| formula | space group | theory | result |
|---|---|---|---|
| In3Sn2 | C2/m, no. 12 | DFT-PBE | unit-cell volume (Z = 2) 274.4 Å³; volume per atom 27.44 Å³ |
| GaAlPSb | Pmm2, no. 25 | DFT-PBE | conventional cell volume 101.0 Å³; number of atoms in the cell 4; volume per atom 25.26 Å³ |
| Nb5O9 | P-1, no. 2 | DFT-r2SCAN | volume of the conventional unit cell 331.8 Å³; number of atoms in the cell 28; volume per atom 11.85 Å³ |
| Cs2SnF6 | Fm-3m, no. 225 | PET-MAD-S 1.6 (machine-learned potential) | volume of the conventional unit cell 766.3 Å³; number of atoms in the cell 36 |
| NaVO3 | Pc, no. 7 | DFT-r2SCAN | volume of the unit cell (Z = 2) 113.2 Å³; volume per atom 11.32 Å³ |
| BaCu2P2 | P4/nmm, no. 129 | AM05 | volume of the conventional unit cell (Z = 2) 174.4 Å³ |
| Mg2Al2ZnS6 | C2/m | DFT-r2SCAN | unit cell volume (22 atoms) 390.5 Å³ |
| CdSiN2 | R3m | MACE-MPA-0+D3(BJ) (machine-learned potential) | unit cell volume (hexagonal axes, 12 atoms) 146.8 Å³; volume per atom 12.24 Å³ |
| Ni6Co4CuAl | Imm2, no. 44 | DFT-PBEsol | unit cell volume 255.1 Å³; number of atoms in the cell 24 |
| HfTeF2 | P4/mmm | PET-MAD-S 1.6 (machine-learned potential) | unit cell volume 95.87 Å³; number of atoms in the cell 4 |
| AgTe2 | C2/m, no. 12 | DFT-r2SCAN | conventional cell volume 167.9 Å³; number of atoms in the cell 6 |
| Zn3CdSe4 | Cm, no. 8 | PET-OMAD-S (machine-learned potential) | cell volume V 380.2 Å³; number of atoms in the cell 16; volume per atom 23.76 Å³ |
| SiS | Cmc21, no. 36 | r²SCAN+D4 | cell volume (8 atoms) 178.3 Å³; volume per atom 22.29 Å³ |
| TbTh2Al6 | P6/mmm, no. 191 | DFT-r2SCAN | unit cell volume 202.0 Å³; number of formula units Z 1 |
| KBa7Bi3Se3 | R3, no. 146 | DFT-r2SCAN | volume of the unit cell (hexagonal axes) 1648 Å³; number of formula units Z 3; volume per atom 39.25 Å³ |
| TiNb7 | P4/mmm | DFT-HSE06 | volume of the unit cell (8 atoms) 141.9 Å³ |
| Os2MnAl | Fm-3m, no. 225 | DFT-r2SCAN | unit-cell volume (Z = 4) 212.0 Å³; volume per atom 13.25 Å³ |
| CaZnGe | P63/mmc, no. 194 | PET-OMAD-S (machine-learned potential) | volume of the conventional unit cell (6 atoms) 125.6 Å³ |
| Hf6TiIn | P4/mmm, no. 123 | DFT-r2SCAN | unit cell volume 171.3 Å³; number of formula units Z 1 |
| TiCuSiAs | P4/nmm, no. 129 | r²SCAN+rVV10 | cell volume V 115.4 Å³; number of formula units Z 2 |
| Y2NBi | P4/nmm, no. 129 | HISS | unit-cell volume 185.6 Å³; number of formula units Z 2; volume per atom 23.20 Å³ |
| CsCo3InSn4 | P6/mmm, no. 191 | r²SCAN+rVV10 | unit cell volume (9 atoms) 230.4 Å³ |
| HgSe | P3221, no. 154 | MACE-MPA-0 (machine-learned potential) | unit cell volume 175.3 Å³; number of atoms in the cell 6; volume per atom 29.21 Å³ |
| SrZnF4 | I41/a | DFT-r2SCAN | unit cell volume (Z = 4) 344.9 Å³ |